Simulation summary

[DD-RSH-CAM with spin-orbit coupling] Be7Se4S3 (P63): calculated electronic band gap = 4.6 eV
[r²SCAN] rhombohedral AlBaLi₈ (R3̄m): calculated electronic band gap = 0.0 eV